Computed values

Q: What does DFT (PBEsol) give for ScCoBC in Pmm2, #25 (superlattice with 2/2 periodicity)?
A: The ⟨d_NN⟩ for B is 1.624 Å.

Task: estimate the DFT (r2SCAN) result for NaUO2(BO3) in Pbcm, #57.
Answer: electron effective mass m_e* along the c direction 11 m_e and electron effective mass m_e* along the b direction 36 m_e